DFT results

When Y3Sc3AuSi2 (space group P-62m) is calculated with GGA-PBEsol, the minimum optical phonon frequency ω_min at the Γ point (imaginary modes negative) is 66.90 1/cm. When Sc5Co4Ni (space group P4/mmm) (+2.4% [100] uniaxial strain) is calculated with r²SCAN, the minimum optical phonon frequency ω_min at the Γ point (imaginary modes negative) is 63.65 1/cm. When MgFeO2 (space group P4/mmm) is calculated with MACE-MPA-0 (machine-learned potential), the minimum optical phonon frequency ω_min at the Γ point (imaginary modes negative) is 136.6 1/cm. When CdLaYAl (space group F-43m) (lattice parameters set to MgLaYAl values) is calculated with PET-MAD-S 1.6 (machine-learned potential), the minimum optical phonon frequency ω_min at the Γ point (imaginary modes negative) is 88.04 1/cm. We ran GGA-PBEsol on Y2ZnAlC (space group P4/mmm) and found that its minimum optical phonon frequency ω_min at the Γ point (imaginary modes negative) is -56.57 1/cm. We ran rVV10 on Ti3SeO5 (space group P31m) (remark: doubtful: two programs disagree under rVV10) and found that its minimum optical phonon frequency ω_min at the Γ point (imaginary modes negative) is 15.73 1/cm. When Ta2RhCo (space group P4/mmm) is calculated with PET-OMat-S (machine-learned potential), the minimum optical phonon frequency ω_min at the Γ point (imaginary modes negative) is 93.26 1/cm. We ran GGA-PBEsol on LaNiCu2 (space group R-3m) and found that its minimum optical phonon frequency ω_min at the Γ point (imaginary modes negative) is 57.70 1/cm. When CsNaHgTe2 (space group I-4m2) is calculated with vdW-DF-C09, the minimum optical phonon frequency ω_min at the Γ point (imaginary modes negative) is 47.91 1/cm. We ran r²SCAN on Ti3MoCuNi (space group I4/mmm) (+1% (110) biaxial strain) and found that its minimum optical phonon frequency ω_min at the Γ point (imaginary modes negative) is -50.74 1/cm. We ran HSE on D022 VAl3 (-0.8% [100] uniaxial strain) and found that its minimum optical phonon frequency ω_min at the Γ point (imaginary modes negative) is 228.1 1/cm. When Li2RaGeSe4 (space group I-42m) (-1.6% (001) biaxial strain) is calculated with HSE, the minimum optical phonon frequency ω_min at the Γ point (imaginary modes negative) is 54.41 1/cm. We ran r2SCAN+D3(BJ) on ordered Nb2CSe0.5S0.5Te (space group Cm) (+1.5% (100) biaxial strain, out-of-plane dimension fixed) and found that its minimum optical phonon frequency ω_min at the Γ point (imaginary modes negative) is 93.74 1/cm. When Fe2CrCSn (space group P4/mmm) (+3% uniaxial strain along [001], other dimensions held) is calculated with HSE (remark: doubtful), the minimum optical phonon frequency ω_min at the Γ point (imaginary modes negative) is 109.3 1/cm. When CoMn2Ni (space group P4/mmm) is calculated with DFT-LDA (remark: not the ground state; doubtful), the minimum optical phonon frequency ω_min at the Γ point (imaginary modes negative) is 79.02 1/cm. We ran PET-MAD-S 1.6 (machine-learned potential) on Mg2AsCl (space group P4/mmm) and found that its minimum optical phonon frequency ω_min at the Γ point (imaginary modes negative) is -40.11 1/cm. We ran r2SCAN+D3(BJ) on CuAu-ordered CuAlSe2 (space group P-4m2) (+0.8% [110] uniaxial strain) and found that its minimum optical phonon frequency ω_min at the Γ point (imaginary modes negative) is 50.11 1/cm. We ran MACE-MPA-0 (machine-learned potential) on BaNi2Si2N (space group I4/mmm) and found that its minimum optical phonon frequency ω_min at the Γ point (imaginary modes negative) is 106.6 1/cm. We ran r²SCAN on RbAuTeSe2 (space group C2/c) and found that its minimum optical phonon frequency ω_min at the Γ point (imaginary modes negative) is 19.34 1/cm. When GaIn3As4 (space group P-3m1) (+3% shear strain between [1-100] and [0001]) is calculated with CHGNet 0.3.0 (machine-learned potential), the minimum optical phonon frequency ω_min at the Γ point (imaginary modes negative) is -95.63 1/cm. When IO2F (space group Cc) (+1% (010) biaxial strain) is calculated with PBEsol+D3(BJ) (remark: doubtful: this method may have relaxed the cell to another structure than the given one), the minimum optical phonon frequency ω_min at the Γ point (imaginary modes negative) is 85.79 1/cm. We ran PET-OMAD-S (machine-learned potential) on Na2Ag2Al (space group Immm) and found that its minimum optical phonon frequency ω_min at the Γ point (imaginary modes negative) is 63.42 1/cm. When ZrCoAs (space group F-43m) (+1.2% (001) biaxial strain) is calculated with PET-OMat-S (machine-learned potential), the minimum optical phonon frequency ω_min at the Γ point (imaginary modes negative) is 198.2 1/cm, the average lattice thermal conductivity at 300 K is 17.04 W/(m·K), the lattice thermal conductivity perpendicular to the c axis at 300 K is 16.79 W/(m·K), the lattice thermal conductivity κL along c at 300 K is 17.54 W/(m·K) and the average κL at 300 K (isotopically pure) is 17.58 W/(m·K). When L12 MnNi3 (-1.6% (001) biaxial strain) is calculated with MEAM (force field), the minimum optical phonon frequency ω_min at the Γ point (imaginary modes negative) is 210.2 1/cm. When ScAlN2 (space group R3m) (+2% biaxial strain in the (0001) plane) is calculated with GGA-PBEsol, the minimum optical phonon frequency ω_min at the Γ point (imaginary modes negative) is 172.9 1/cm, the average lattice thermal conductivity at 300 K is 60.98 W/(m·K), the lattice thermal conductivity perpendicular to the c axis at 300 K is 69.06 W/(m·K), the lattice thermal conductivity κL along c at 300 K is 44.82 W/(m·K) and the average κL at 300 K (isotopically pure) is 61.02 W/(m·K). We ran GGA-PBEsol on Pd2HgCu3 (space group P4/mmm) and found that its minimum optical phonon frequency ω_min at the Γ point (imaginary modes negative) is 81.87 1/cm. When MoRu2 (space group Cmcm) is calculated with MACE-MPA-0 (machine-learned potential), the minimum optical phonon frequency ω_min at the Γ point (imaginary modes negative) is 104.2 1/cm. When BN (space group F-43m) (+0.75% shear strain between [110] and [001]) is calculated with GGA-PBEsol, the minimum optical phonon frequency ω_min at the Γ point (imaginary modes negative) is 1037 1/cm, the average lattice thermal conductivity at 300 K is 854.4 W/(m·K) and the average κL at 300 K (isotopically pure) is 1802 W/(m·K). Experiment gives unstrained BN (zincblende, F-43m) a thermal conductivity of 7.6 W/(cm K) (298 K). When Heusler TiCo2Al (space group Fm-3m) is calculated with r²SCAN, the minimum optical phonon frequency ω_min at the Γ point (imaginary modes negative) is 237.1 1/cm. When RuIr5 (space group Cmmm) is calculated with GGA-PBEsol, the minimum optical phonon frequency ω_min at the Γ point (imaginary modes negative) is 130.1 1/cm. We ran GGA-PBEsol on half-Heusler TiCoAs (space group F-43m) (at 12 GPa) and found that its minimum optical phonon frequency ω_min at the Γ point (imaginary modes negative) is 286.1 1/cm. We ran HSE on MgSnCl6 (space group R-3) and found that its minimum optical phonon frequency ω_min at the Γ point (imaginary modes negative) is 92.68 1/cm.